Q: What does r2SCAN give for Fe₂EuB₆ in Immm?
A: The calculated energy band gap is 0.0 eV.

Task: estimate the r²SCAN+rVV10 result for C₁₈H₉F₄N₃O₄ in P1̄.
Answer: calculated energy band gap 3.3 eV

Experiment gives V2Ca3O8 (R3c) an optical gap of 3.5 eV (fundamental absorption boundary, optical absorption).
Task: estimate the HSE06 result for V₂Ca₃O₈ in Cmce.
Answer: calculated energy band gap 5.4 eV

Q: What does HSE06 give for Cs2SrF4 in I4/mmm (+0.5% biaxial strain in the (001) plane)?
A: The calculated energy band gap is 7.6 eV.